Simulation summary

cubic Laves phase HfFe<sub>2</sub> by DFT-PBE → volume of the conventional unit cell 339.9 Å³, number of atoms in the cell 24
orthorhombic LaGa<sub>2</sub>Al<sub>4</sub> (Cmmm) by TM → unit cell volume (14 atoms) 263.2 Å³
orthorhombic ZnBiCl (Cmcm) by r2SCAN+D3(BJ) → unit cell volume 335.9 Å³, number of formula units Z 4
orthorhombic In<sub>4</sub>AlN<sub>5</sub> (C222<sub>1</sub>) by DFT (r2SCAN) → volume of the conventional unit cell 576.0 Å³, number of atoms in the cell 40, volume per atom 14.40 Å³
zinc-blende ZnO by DFT (r2SCAN) → volume of the unit cell 94.99 Å³, number of atoms in the cell 8, volume per atom 11.87 Å³
tetragonal Sc<sub>3</sub>MoCo<sub>4</sub> (P4/mmm) by DFT (r2SCAN) → unit cell volume 120.1 Å³, number of atoms in the cell 8
cubic CdO (Fm-3m) by revPBE+D3 → conventional cell volume 105.6 Å³, number of atoms in the cell 8
cubic MgRh<sub>2</sub>Zn (Fm-3m) by r2SCAN+SOC → conventional cell volume (16 atoms) 223.0 Å³
MoSi2-type Hf<sub>2</sub>Cu by MS2 → unit cell volume 108.1 Å³, number of atoms in the cell 6
rhombohedral Cr<sub>3</sub>Te<sub>4</sub> (R-3) by DFT (r2SCAN) → cell volume V (hexagonal axes) 968.2 Å³, number of atoms in the cell 42
tetragonal MoNi<sub>2</sub>Pt<sub>9</sub> (P4/mmm) by DFT (r2SCAN) → unit cell volume (12 atoms) 176.2 Å³, volume per atom 14.68 Å³
monoclinic Bi<sub>2</sub>YInO<sub>6</sub> (Pc) by DFT-PBEsol → conventional cell volume 289.8 Å³, number of formula units Z 2
monoclinic AuAsTe (Cm) by PET-OMAD-S (machine-learned potential) → volume of the conventional unit cell 139.6 Å³, number of atoms in the cell 6, volume per atom 23.27 Å³
trigonal CaRh<sub>2</sub>O<sub>6</sub> (P-31m) by SevenNet-0 (machine-learned potential) → cell volume V (9 atoms) 117.4 Å³, volume per atom 13.05 Å³
monoclinic Nb<sub>2</sub>SnSb<sub>3</sub> (Cm) by DFT (r2SCAN) → cell volume 275.8 Å³, number of atoms in the cell 12
CoFe (R-3m) by DFT-PBEsol → unit cell volume (hexagonal axes, Z = 3) 64.81 Å³